Sc3InB4Sb2 (P-3m1, trigonal) | r2SCAN | magnetic moment 0.00 μB per formula unit
Ta4Ga2C (Fd-3m, cubic) | r2SCAN | total magnetic moment 0.00 μB/formula unit
HfOCl2 (Immm) | r2SCAN+rVV10 | magnetic moment per formula unit 0.00 μB
Mn7Ni2Al7 (Pmm2) | r2SCAN (remark: the magnetic order is undecided) | total spin moment 14.9 μB/formula unit